Computed values

Co₃F₈ in P1̄; r2SCAN+U; crystal density 4.02 g cm⁻³; decomposition energy ΔE_d (compound minus competing phases) 29 meV atom⁻¹
LiCa2PtN2 in Pmmm; PBEsol; crystal density 5.36 g cm⁻³; total density of states (TDOS) at E_F 0.15 per eV per atom
MgAs₂O₆ in P3̄1m; r2SCAN+rVV10; crystal density 5.06 g cm⁻³; decomposition energy ΔE_d (compound minus competing phases) -69 meV atom⁻¹; cohesive energy (E_coh) 4.62 eV per atom
MoB₂O₆ in Cm; r2SCAN+rVV10; crystal density 2.67 g cm⁻³; cohesive energy (E_coh) 6.24 eV per atom
Li₂MnCl₄ in C2/m; r²SCAN; crystal density 2.51 g cm⁻³; decomposition energy ΔE_d (compound minus competing phases) 30 meV atom⁻¹; cohesive energy (E_coh) 3.50 eV per atom
CsCuI₂ in I4̄m2; r²SCAN; crystal density 5.04 g cm⁻³; decomposition energy ΔE_d (compound minus competing phases) 48 meV atom⁻¹; cohesive energy (E_coh) 2.74 eV per atom
CaAlSiH in P4/nmm; PBEsol; crystal density 2.48 g cm⁻³; total density of states (TDOS) at E_F 0.12 per eV per atom
Th₂As₃S in P4mm; r²SCAN; crystal density 8.51 g cm⁻³; decomposition energy ΔE_d (compound minus competing phases) -31 meV atom⁻¹; cohesive energy (E_coh) 5.43 eV per atom; total density of states (TDOS) at E_F 0.22 per eV per atom
Cs₂NaBi₃ in P6₃/mmc; r2SCAN+rVV10; crystal density 6.49 g cm⁻³; cohesive energy (E_coh) 2.20 eV per atom
KTlSe₂ in I4/mcm; r2SCAN+rVV10; crystal density 5.85 g cm⁻³; decomposition energy ΔE_d (compound minus competing phases) -48 meV atom⁻¹; cohesive energy (E_coh) 2.98 eV per atom
iron(II) sulfide (FeS) in Pnma; r²SCAN; crystal density 3.79 g cm⁻³; decomposition energy ΔE_d (compound minus competing phases) 45 meV atom⁻¹; cohesive energy (E_coh) 4.31 eV per atom; total density of states (TDOS) at E_F 0.51 per eV per atom [measured: FeS (NiAs type, P63/mmc): cohesive energy = 4.14 eV per atom; FeS (phase not stated): density = 4.8 g/cm³ (298 K)]
Ta₇Co₆ mu phase; r²SCAN; crystal density 14.73 g cm⁻³; decomposition energy ΔE_d (compound minus competing phases) 52 meV atom⁻¹; cohesive energy (E_coh) 6.61 eV per atom
ferrous chloride (FeCl₂) in C2/m; r2SCAN+U+rVV10; crystal density 3.26 g cm⁻³; decomposition energy ΔE_d (compound minus competing phases) -264 meV atom⁻¹ [measured: FeCl2 (hexagonal, R-3m): density = 3.16 g/cm³ (298 K)]
RbSe in P6₃/m; r²SCAN; crystal density 3.60 g cm⁻³; decomposition energy ΔE_d (compound minus competing phases) 42 meV atom⁻¹; cohesive energy (E_coh) 2.70 eV per atom; total density of states (TDOS) at E_F 0.51 per eV per atom
L12 La3In in Pm-3m, no spin; r²SCAN; crystal density 6.76 g cm⁻³; cohesive energy (E_coh) 3.93 eV per atom; total density of states (TDOS) at E_F 1.62 per eV per atom
NeHfCl₃ in P6₃/mmc; r2SCAN+rVV10; crystal density 3.94 g cm⁻³; decomposition energy ΔE_d (compound minus competing phases) 48 meV atom⁻¹; cohesive energy (E_coh) 3.74 eV per atom; total density of states (TDOS) at E_F 0.07 per eV per atom
BaOsGe₃ in I4mm; r²SCAN; crystal density 8.35 g cm⁻³; decomposition energy ΔE_d (compound minus competing phases) 104 meV atom⁻¹; cohesive energy (E_coh) 4.65 eV per atom; total density of states (TDOS) at E_F 0.44 per eV per atom
CsVF6 in F-43m; r2SCAN+rVV10; crystal density 2.87 g cm⁻³; cohesive energy (E_coh) 4.47 eV per atom
LuAlO3 in R3c; PBE; crystal density 7.98 g cm⁻³; decomposition energy ΔE_d (compound minus competing phases) 72 meV atom⁻¹; cohesive energy (E_coh) 6.60 eV per atom [measured: LuAlO3 (perovskite, Pnma): density = 8.3 g/cm³ (single crystal, Ce-activated)]
lithium azide (LiN₃) in R3̄m; r²SCAN; crystal density 1.86 g cm⁻³; decomposition energy ΔE_d (compound minus competing phases) 56 meV atom⁻¹; cohesive energy (E_coh) 4.14 eV per atom [measured: LiN3 (C2/m): density = 1.83 g/cm³ (298 K)]
vanadium sesquioxide (V₂O₃) in Pbcn; r2SCAN+U; crystal density 5.06 g cm⁻³; decomposition energy ΔE_d (compound minus competing phases) 45 meV atom⁻¹ [measured: V2O3 (corundum, R-3c): density = 4.87 g/cm³ (given as specific gravity)]
Ca(OH)₂·2H₂O in Cm; r2SCAN+rVV10; crystal density 2.08 g cm⁻³; decomposition energy ΔE_d (compound minus competing phases) 39 meV atom⁻¹; cohesive energy (E_coh) 3.99 eV per atom
(H₃O)GeF₅ in P2₁; r²SCAN; crystal density 2.80 g cm⁻³; decomposition energy ΔE_d (compound minus competing phases) -32 meV atom⁻¹; cohesive energy (E_coh) 3.79 eV per atom
LaPtSn in P63mc; r²SCAN; crystal density 9.97 g cm⁻³; decomposition energy ΔE_d (compound minus competing phases) 92 meV atom⁻¹; cohesive energy (E_coh) 5.36 eV per atom; total density of states (TDOS) at E_F 1.07 per eV per atom